Calculations on cubic samarium dititanate (Sm₂Ti₂O₇) (space group Fd3̄m, no. 227) with Boltzmann equation in r²SCAN yield a mean fractional phonon linewidth ⟨Γ/ω⟩ at T = 300 K from r²SCAN of 25.1 %.